- double perovskite tricalcium tungstate, self-trapped hole: r2SCAN meta-GGA trapping energy 0.90 eV, level above valence band 2.24 eV, distortion energy 1.34 eV, hopping barrier 0.42 eV